PBEsol run on BeZnSeTe (R3m) (remark: without LO-TO splitting) finished: highest Γ-point phonon frequency = 516 1/cm
r2SCAN run on Pd3Mg (I4/mmm) finished: bulk elastic modulus = 143 GPa
r2SCAN+rVV10 run on C10H16N2O7 (P1) finished: m*h,a = 10 m₀
SevenNet-0 (machine-learned potential) run on Al4CdY (F-43m) finished: atomic volume = 19.8 Å³ per atom